{"compound": "BeB₂C₂", "space_group": "P4̄n2", "method": "r²SCAN", "calculated density [g cm⁻³]": 2.90, "signed distance to the hull of all other phases (positive above) [meV per atom]": 248, "atomisation energy per atom [eV/atom]": 6.18}
{"compound": "NiSbAs", "space_group": "Pca21", "method": "r²SCAN", "calculated density [g cm⁻³]": 7.79, "atomisation energy per atom [eV/atom]": 3.55, "DOS at EF [per eV per atom]": 0.26}
{"compound": "NiMn2TeO6", "space_group": "P21/c", "method": "r²SCAN+U", "calculated density [g cm⁻³]": 6.03}
{"compound": "TaVTe", "space_group": "P4/nmm", "system": "no spin", "method": "r²SCAN+rVV10", "calculated density [g cm⁻³]": 9.92, "atomisation energy per atom [eV/atom]": 5.41, "DOS at EF [per eV per atom]": 0.738}
{"compound": "YNi₂Zn₃", "space_group": "P6/mmm", "method": "PBEsol", "calculated density [g cm⁻³]": 7.54, "DOS at EF [per eV per atom]": 0.60}
{"compound": "Ba2InO3Br", "space_group": "P4/nmm", "method": "r²SCAN+rVV10", "calculated density [g cm⁻³]": 6.18, "signed distance to the hull of all other phases (positive above) [meV per atom]": -29, "atomisation energy per atom [eV/atom]": 5.00}
{"compound": "K₃CuO", "space_group": "Pm3̄m", "method": "r²SCAN+rVV10", "calculated density [g cm⁻³]": 2.29, "signed distance to the hull of all other phases (positive above) [meV per atom]": 274, "atomisation energy per atom [eV/atom]": 2.41}
{"compound": "Zr₂TiGeO₈", "space_group": "I4̄", "method": "r²SCAN", "calculated density [g cm⁻³]": 5.62, "signed distance to the hull of all other phases (positive above) [meV per atom]": -1, "atomisation energy per atom [eV/atom]": 6.72}
{"compound": "ZnAu(CN)3", "space_group": "Aem2", "method": "r²SCAN", "calculated density [g cm⁻³]": 3.77, "signed distance to the hull of all other phases (positive above) [meV per atom]": 290, "atomisation energy per atom [eV/atom]": 5.05}
{"compound": "alpha-GeSe", "space_group": "Pnma", "method": "PBE", "calculated density [g cm⁻³]": 5.11, "signed distance to the hull of all other phases (positive above) [meV per atom]": -26, "atomisation energy per atom [eV/atom]": 3.40, "lab value": "density = 5.6 g/cm³, cohesive energy = 642 kJ/mol (heats of formation)"}
{"compound": "K₂CoPt₃Te₆", "space_group": "P3̄m1", "method": "r²SCAN+rVV10", "calculated density [g cm⁻³]": 7.35, "signed distance to the hull of all other phases (positive above) [meV per atom]": 68, "atomisation energy per atom [eV/atom]": 3.89, "DOS at EF [per eV per atom]": 0.33}
{"compound": "MgAu₆Sb", "space_group": "P4/mmm", "method": "r²SCAN+rVV10", "calculated density [g cm⁻³]": 15.19, "signed distance to the hull of all other phases (positive above) [meV per atom]": 78, "atomisation energy per atom [eV/atom]": 3.57, "DOS at EF [per eV per atom]": 0.33}
{"compound": "YbGa", "space_group": "I4/mmm", "method": "r²SCAN", "calculated density [g cm⁻³]": 9.09, "atomisation energy per atom [eV/atom]": 3.05, "DOS at EF [per eV per atom]": 0.825}
{"compound": "AuIBr₂Cl₂", "space_group": "P1̄", "method": "rev-vdW-DF2", "calculated density [g cm⁻³]": 5.09, "signed distance to the hull of all other phases (positive above) [meV per atom]": 26}
{"compound": "BaIr₂P₂", "space_group": "I4/mmm", "method": "r²SCAN", "calculated density [g cm⁻³]": 9.71, "signed distance to the hull of all other phases (positive above) [meV per atom]": 29, "DOS at EF [per eV per atom]": 0.50}
{"compound": "LiGa₂BrCl₆", "space_group": "P1", "method": "r²SCAN+rVV10", "calculated density [g cm⁻³]": 2.78, "atomisation energy per atom [eV/atom]": 3.18}